First-principles data

With PBE force theorem, we obtain for MnNi6CuH2 (manganese nickel copper hydride) (#225) (transition: Curie) a Curie-Weiss temperature by the force theorem of 333 K, a magnon bandwidth by the force theorem of 47 meV and a spin-wave stiffness by the force theorem of 130 meV Å².
Calculations on AlOF (#147) (no spin) with r2SCAN+rVV10 yield a formation energy of -3.54 eV/atom.
Calculations on intermetallic TiMnRh2 (#123) with DFT-r2SCAN yield a volume of 14.5 Å³/atom.
With DFT-r2SCAN, we obtain for CdTi(BO3)2 (#148) a density of 4.57 g/cm³, an energy above competing phases of -11 meV/atom and a cohesive energy of 6.10 eV/atom.
With WC, we obtain for rock-salt LiF (+0.5% uniaxial strain along [001]) (remark: doubtful) a hole mass (harmonic mean over directions) of 2.324 m_e.
Calculations on GaN: GaN with 1 C, 1 Mg and 1 H added, and 2 Ga removed, in charge state +1, structure 0b88aa with our DFT code (PBEsol) yield an energy from the start of -1.44 eV.
With PBE+U, we obtain for Na5Co2F12 (sodium cobalt fluoride) (#1) a density of 3.02 g/cm³.
Calculations on B1 YS with DFT (LDA) yield a density of states within about 0.2 eV of the Fermi level of 0.417 states/eV per atom and a mean Fermi velocity of 9.457 10⁵ m/s.
Calculations on Ba2Pb(PO4)2 (R-3m) with DFT-HSE06 yield a calculated band gap of 5.76 eV.
With DFT-HSE06, we obtain for KCuSc2Se4 (potassium copper scandium selenide) (#160) a calculated band gap of 1.44 eV.
Calculations on S–Sn in Si (thickness 3 µm, doping 1.2E15 cm-3) with VASP (PBE, one k-point) yield a first level above the valence edge of 0.358 eV and a last level's depth under the conduction edge of 0.454 eV.
With DFT-PBE, we obtain for ordered Sc0.5In0.5N (#156) a volume of 15.3 Å³/atom.